First-principles data

When ordered CsI0.25Br0.75 (Pm-3m) is calculated with rev-vdW-DF2, the total magnetic moment per atom is 0.00 μB/atom.